Computed values

r2SCAN+rVV10 predicts that RbTl2HoBr6 (#146) has a conduction-band density-of-states effective mass of 3.9 m_0, an effective density of states in the conduction band at 300 K of 2e+20 per cm³, a ΔE to next CB of 0.16 eV, a hole mass of 3.8 m_0, a mh* (DOS) of 4.4 m_0 and an effective density of states for holes at T = 300 K of 2.3e+20 per cm³.
r2SCAN predicts that Sr11Os4O24 (#15) has a conduction-band density-of-states effective mass of 5.5 m_0, an effective density of states in the conduction band at 300 K of 3.2e+20 per cm³, an energy difference from the first conduction band to the next with the same spin of 0.00 eV, a hole mass of 19 m_0, a mh* (DOS) of 12 m_0 and an effective density of states for holes at T = 300 K of 1e+21 per cm³.
r2SCAN gives LiLa2CuO2S2 (#115) a conduction-band density-of-states effective mass of 1.2 m_0, an effective density of states in the conduction band at 300 K of 3.3e+19 per cm³, a ΔE to next CB of 0.16 eV, a hole mass of 1.3 m_0, a mh* (DOS) of 2.8 m_0 and an effective density of states for holes at T = 300 K of 1.2e+20 per cm³.
r2SCAN+U predicts that BaFe3(PO4)3 (#74) has a conduction-band density-of-states effective mass of 9.4 m_0, an effective density of states in the conduction band at 300 K of 7.3e+20 per cm³, an energy difference from the first conduction band to the next with the same spin of 0.00 eV, an energy offset to the CBM of the other spin channel of 2.61 eV, a mh* (DOS) of 17 m_0 and an effective density of states for holes at T = 300 K of 1.7e+21 per cm³.
r2SCAN+rVV10 predicts that (B2H4Br2)(H2) (P-1) has a conduction-band density-of-states effective mass of 3.5 m_0, an effective density of states in the conduction band at 300 K of 1.6e+20 per cm³, a ΔE to next CB of 1.62 eV, a hole mass of 3.2 m_0, a mh* (DOS) of 5.1 m_0 and an effective density of states for holes at T = 300 K of 2.9e+20 per cm³.
r2SCAN+U predicts that Na3Sr2MoO6 (#12) has a conduction-band density-of-states effective mass of 4.6 m_0, an effective density of states in the conduction band at 300 K of 2.4e+20 per cm³, an energy difference from the first conduction band to the next with the same spin of 0.02 eV, a hole mass of 31 m_0, a mh* (DOS) of 13 m_0 and an effective density of states for holes at T = 300 K of 1.2e+21 per cm³.
r2SCAN+rVV10 gives BaAl2Te2Se2 (#66) a conduction-band density-of-states effective mass of 0.44 m_0, an effective density of states in the conduction band at 300 K of 7.4e+18 per cm³, a ΔE to next CB of 0.69 eV, a hole mass of 0.76 m_0, a mh* (DOS) of 1.7 m_0 and an effective density of states for holes at T = 300 K of 5.5e+19 per cm³.
r2SCAN gives K3ErSi2O7 (#193) a conduction-band density-of-states effective mass of 0.57 m_0, an effective density of states in the conduction band at 300 K of 1.1e+19 per cm³, a ΔE to next CB of 0.55 eV, a hole mass of 2.1 m_0, a mh* (DOS) of 2.5 m_0 and an effective density of states for holes at T = 300 K of 9.7e+19 per cm³.
r2SCAN predicts that Cd2Ge3O8 (C2/m) has a conduction-band density-of-states effective mass of 0.27 m_0, an effective density of states in the conduction band at 300 K of 3.4e+18 per cm³, a ΔE to next CB of 3.83 eV, a hole mass of 2.2 m_0, a mh* (DOS) of 3.7 m_0 and an effective density of states for holes at T = 300 K of 1.8e+20 per cm³.
r2SCAN gives Ag3IrF6 (#14) a conduction-band density-of-states effective mass of 0.52 m_0, an effective density of states in the conduction band at 300 K of 9.3e+18 per cm³, a ΔE to next CB of 1.53 eV, a hole mass of 13 m_0, a mh* (DOS) of 9.0 m_0 and an effective density of states for holes at T = 300 K of 6.7e+20 per cm³.
r2SCAN predicts that KAlP2S7 (#5) has a conduction-band density-of-states effective mass of 3.1 m_0, an effective density of states in the conduction band at 300 K of 1.4e+20 per cm³, a ΔE to next CB of 0.18 eV, a hole mass of 2.9 m_0, a mh* (DOS) of 4.2 m_0 and an effective density of states for holes at T = 300 K of 2.1e+20 per cm³.
r2SCAN gives Pu4ZrO10 (#166) a conduction-band density-of-states effective mass of 5.0 m_0, an effective density of states in the conduction band at 300 K of 2.8e+20 per cm³, an energy difference from the first conduction band to the next with the same spin of 0.10 eV, an energy offset to the CBM of the other spin channel of 0.18 eV, a hole mass of 8.9 m_0 and a mh* (DOS) of 3.7 m_0.
r2SCAN gives MnCm6Si2S14 (#143) a conduction-band density-of-states effective mass of 2.4 m_0, an effective density of states in the conduction band at 300 K of 9.1e+19 per cm³, an energy difference from the first conduction band to the next with the same spin of 0.11 eV, a hole mass of 11 m_0, a mh* (DOS) of 9.7 m_0 and an effective density of states for holes at T = 300 K of 7.6e+20 per cm³.
r2SCAN+rVV10 predicts that CdInGaTe2Se2 (#5) has a conduction-band density-of-states effective mass of 0.17 m_0, an effective density of states in the conduction band at 300 K of 1.7e+18 per cm³, a ΔE to next CB of 1.09 eV, a hole mass of 0.41 m_0, a mh* (DOS) of 0.68 m_0 and an effective density of states for holes at T = 300 K of 1.4e+19 per cm³.
r2SCAN+U predicts that Mg6VO8 (#225) has a conduction-band density-of-states effective mass of 2.4 m_0, an effective density of states in the conduction band at 300 K of 9.4e+19 per cm³, an energy difference from the first conduction band to the next with the same spin of 0.07 eV, an energy offset to the CBM of the other spin channel of 0.70 eV, a hole mass of 5.3 m_0 and a mh* (DOS) of 3.2 m_0.
r2SCAN+rVV10 predicts that K2CaCeSe4 (#10) has a conduction-band density-of-states effective mass of 38 m_0, an effective density of states in the conduction band at 300 K of 5.9e+21 per cm³, a ΔE to next CB of 0.00 eV, a hole mass of 1.6 m_0, a mh* (DOS) of 2.1 m_0 and an effective density of states for holes at T = 300 K of 7.7e+19 per cm³.
r2SCAN+U gives K2Co(SO4)2·6H2O (P21/c) a conduction-band density-of-states effective mass of 22 m_0, an effective density of states in the conduction band at 300 K of 2.5e+21 per cm³, an energy difference from the first conduction band to the next with the same spin of 0.00 eV, an energy offset to the CBM of the other spin channel of 0.96 eV, a mh* (DOS) of 14 m_0 and an effective density of states for holes at T = 300 K of 1.4e+21 per cm³.
r2SCAN+rVV10 gives C10H7CuN7O (#2) a conduction-band density-of-states effective mass of 23 m_0, an effective density of states in the conduction band at 300 K of 2.7e+21 per cm³, an energy difference from the first conduction band to the next with the same spin of 1.86 eV, a mh* (DOS) of 16 m_0, an effective density of states for holes at T = 300 K of 1.6e+21 per cm³ and an energy offset ΔE to the next same-spin valence band of 0.12 eV.
r2SCAN+U predicts that RbCoAsF6 (#1) has a conduction-band density-of-states effective mass of 22 m_0, an effective density of states in the conduction band at 300 K of 2.6e+21 per cm³, an energy difference from the first conduction band to the next with the same spin of 0.19 eV, an energy offset to the CBM of the other spin channel of 0.79 eV, a hole mass of 24 m_0 and a mh* (DOS) of 8.1 m_0.
r2SCAN gives LiWSbO6 (Pbcn) a conduction-band density-of-states effective mass of 0.87 m_0, an effective density of states in the conduction band at 300 K of 2e+19 per cm³, a ΔE to next CB of 0.00 eV, a hole mass of 6.4 m_0, a mh* (DOS) of 7.1 m_0 and an effective density of states for holes at T = 300 K of 4.7e+20 per cm³.
r2SCAN+U predicts that ZrV(PO4)2 (#12) has a conduction-band density-of-states effective mass of 3.8 m_0, an effective density of states in the conduction band at 300 K of 1.9e+20 per cm³, an energy difference from the first conduction band to the next with the same spin of 0.29 eV, a hole mass of 41 m_0, a mh* (DOS) of 21 m_0 and an effective density of states for holes at T = 300 K of 2.4e+21 per cm³.
r2SCAN predicts that CaCu2S2 (#62) has a conduction-band density-of-states effective mass of 0.34 m_0, an effective density of states in the conduction band at 300 K of 5e+18 per cm³, a ΔE to next CB of 0.19 eV, a hole mass of 0.85 m_0, a mh* (DOS) of 1.4 m_0 and an effective density of states for holes at T = 300 K of 4.2e+19 per cm³.
r2SCAN predicts that LiGdS2 (#166) has a conduction-band density-of-states effective mass of 0.97 m_0, an effective density of states in the conduction band at 300 K of 2.4e+19 per cm³, an energy difference from the first conduction band to the next with the same spin of 0.03 eV, a hole mass of 1.1 m_0, a mh* (DOS) of 2.9 m_0 and an effective density of states for holes at T = 300 K of 1.2e+20 per cm³.
r2SCAN+rVV10 gives Cs2TlPaS4 (P2/m) a conduction-band density-of-states effective mass of 9.4 m_0, an effective density of states in the conduction band at 300 K of 7.3e+20 per cm³, a ΔE to next CB of 0.02 eV, a hole mass of 0.81 m_0, a mh* (DOS) of 1.0 m_0 and an effective density of states for holes at T = 300 K of 2.5e+19 per cm³.